{"formula": "In3Ga4PAs6", "sg": "P1, No. 1", "case": "Ga(As)× (site 2 of 6), 28-atom cell, from the pure elements", "xc": "DFT-HSE06", "remark": "doubtful: it includes the strain energy of another functional's geometry", "defect formation energy [eV]": 2.53}